First-principles data

| compound | symmetry | method | remark | result |
|---|---|---|---|---|
| Ruddlesden-Popper Sr$_3$Fe$_2$O$_6$ | - | PBEsol | not the ground state | unit cell volume (22 atoms) 290.4 Å³; volume per atom 13.20 Å³ |
| Na$_2$BaSnTe$_4$ (sodium barium tin telluride) | I$\bar{4}$2m | r²SCAN | - | cell volume (Z = 2) 548.6 Å³ |
| Mg$_3$ZnTe$_4$ (magnesium zinc telluride) | P$\bar{4}$3m | PBEsol | - | volume of the unit cell 256.1 Å³; number of atoms in the cell 8 |
| SnZnTe$_2$ (tin zinc telluride) | P3m1 | r2SCAN+D3(BJ) | - | unit cell volume (Z = 2) 264.1 Å³ |
| Zr$_2$Zn intermetallic | I4/mcm | r²SCAN | - | unit-cell volume (Z = 4) 239.5 Å³; volume per atom 19.96 Å³ |
| La$_3$Fe$_2$Ge$_2$ (lanthanum iron germanide) | Immm | PBEsol | - | unit cell volume 313.8 Å³; number of atoms in the cell 14 |
| CaBiAsO$_6$ | P312 | LDA | - | cell volume (9 atoms) 113.6 Å³ |
| Pb$_2$SnSSe$_2$ | P$\bar{3}$m1 | PBEsol | - | unit cell volume (Z = 1) 160.8 Å³; volume per atom 26.80 Å³ |